formula & symmetry & case & method & remark & result \\
\hline
Nb$_3$AgO$_8$ & Ibam & - & r2SCAN + SOC & - & electrical conductivity per relaxation time σ/τ of the undoped material at 900 K 0.00012 ×10¹⁸ per Ω m s \\
NiAuS$_2$ & C2/c & - & PET-OMat-S (machine-learned potential) & - & volume 17.5 Å3/atom \\
InMn$_2$AgTe$_4$ & I-42m & - & r2SCAN+rVV10 & - & elastic shear modulus 12.5 GPa; Young's modulus (Y) 34.1 GPa; ν 0.37; crystallographic density D$_x$ 5.46 g/cm3; incompressibility K 43.2 GPa; universal anisotropy 0.82 \\
CdAg$_2$SiSeTe$_3$ & Cm & -3.6% biaxial strain in the (100) plane & r2SCAN & - & E$_{strain}$ 17.16 meV/atom; average of the two in-plane principal stresses (tension taken as positive) -2.473 GPa \\
Sr3Y2Ge3O12 & Ia-3d & - & HSE06 & - & calculated lowest direct bandgap 5.05 eV; bandgap calculated with spin–orbit coupling (SOC) 5.05 eV \\
tetragonal Ba$_2$ZnN$_2$(110) on hexagonal tungsten diselenide (0001) & - & - & r2SCAN+rVV10 with HSE06 band edges & - & valence band offset E$_v$(Ba$_2$ZnN$_2$) − E$_v$(WSe$_2$) 0.693 eV; conduction band offset E$_c$(Ba$_2$ZnN$_2$) − E$_c$(WSe$_2$) 0.461 eV \\
CuNaCl$_2$ & Pnma & - & r2SCAN & - & electric field gradient (EFG) V$_{zz}$ at sodium nuclei 0.23 ×10²¹ V/m²; Na quadrupolar asymmetry parameter η$_Q$ 0.14; Na quadrupolar coupling magnitude 0.582 MHz; highest Na NQR frequency 0.292 MHz; electric field gradient (EFG) V$_{zz}$ at copper nuclei -8.68 ×10²¹ V/m²; Cu quadrupolar asymmetry parameter η$_Q$ 0.15 \\
FeMn$_3$B$_3$C & Pm & +2.4% biaxial strain in the (001) plane & HSE06 & doubtful: it relaxed to a cell whose proportions differ from the given one's by over 8% & calculated band gap 0.00 eV \\
ordered Zr$_{0.75}$Hf$_{0.25}$O$_2$ & Pmm2 & - & PET-OMat-S+D3(BJ) (machine-learned potential) & - & volume 11.2 Å3/atom \\
melilite-type MgBa$_2$Ge$_2$O$_7$ & - & - & r2SCAN+rVV10 & - & formation energy from the elements -2.65 eV per atom \\
Mo$_2$N & I4$_1$/amd & dilute B-on-N substitution & r2SCAN & - & dissolution enthalpy under solute-saturated conditions 1.19 eV; volume change 2.3 Å³ per solute atom \\
Pt$_2$Hf$_3$Mg & Pmc2$_1$ & - & r2SCAN & - & calculated band gap 0.00 eV \\